Calculated properties

## monoclinic ScBi₂Tl₃Se₆ in C2/m, monoclinic
r²SCAN+rVV10 results
formation energy: -0.82 eV/atom

## SnGeS3 in P21/c
vdW-DF-cx results
formation energy: -0.42 eV/atom

## trigonal YSbSe₄ in P3̄m1, trigonal
r²SCAN+rVV10 results
formation energy: -0.84 eV/atom

## monoclinic HfRbAsS in P2₁/m, monoclinic
r2SCAN meta-GGA results
formation energy: -1.32 eV/atom

## tetragonal Al₄ZnBa₂Si₃ in P4̄m2, tetragonal
r2SCAN meta-GGA results
formation energy: -0.28 eV/atom

## LaAuS in Cmcm
r²SCAN+rVV10 results
formation energy: -1.65 eV/atom

## monoclinic PuO₂H₂Br in P2₁/m, monoclinic
r²SCAN+U results
formation energy: -2.09 eV/atom

## orthorhombic GaScCuTe₄ in P222, orthorhombic
r2SCAN meta-GGA results
formation energy: -0.50 eV/atom

## trigonal Al₂Au₂SeTe₃ in P3m1, trigonal
rVV10 results
formation energy: -0.14 eV/atom

## cubic CoSbTe in P2₁3, cubic
DFT (PBEsol) results
formation energy: -0.26 eV/atom

## RbInCrBr6 in P312
r²SCAN+U+rVV10 results
formation energy: -1.11 eV/atom

## rhombohedral Zr₄HgN₃ in R3̄m, rhombohedral
r2SCAN meta-GGA results
formation energy: -1.53 eV/atom

## monoclinic TaLaN₃ in Cm, monoclinic
r2SCAN meta-GGA results
formation energy: -1.37 eV/atom

## monoclinic Sn₄NbTa₃Zr₂Hf₂ in C2, monoclinic
DFT (PBEsol) results
formation energy: -0.36 eV/atom

## rhombohedral NbMnO₃ in R3̄c, rhombohedral
DFT (PBEsol) results
formation energy: -2.00 eV/atom

## cubic Sn₆SiO₈ in F4̄3m, cubic
HSE06 hybrid DFT results
formation energy: -1.54 eV/atom

## cubic HgAgY₂ in Fm3̄m, cubic
r2SCAN meta-GGA results
formation energy: -0.46 eV/atom

## rhombohedral Sr₈BaAs₆ in R3̄, rhombohedral
r²SCAN+rVV10 results
formation energy: -1.33 eV/atom

## orthorhombic W₄Rb₄O₁₃ in Cmcm, orthorhombic
r2SCAN meta-GGA results
formation energy: -2.23 eV/atom

## tetragonal Ni₂La₃ in I4/mmm, tetragonal
DFT (PBEsol) results
formation energy: -0.14 eV/atom

## orthorhombic Cu₁₀PtNi₅ in Cmmm, orthorhombic
TM results
remark: doubtful: it includes the strain energy of another functional's geometry
formation energy: 0.01 eV/atom

## tetragonal GaPd₉V₂ in P4/mmm, tetragonal
r2SCAN meta-GGA results
formation energy: -0.35 eV/atom

## rhombohedral CaBaSe₂O₆ in R3̄, rhombohedral
DFT (PBEsol) results
formation energy: -1.92 eV/atom

## Rb3SbO4 in Imm2
PBEsol+D3 results
remark: doubtful: it includes the strain energy of another functional's geometry
formation energy: -1.58 eV/atom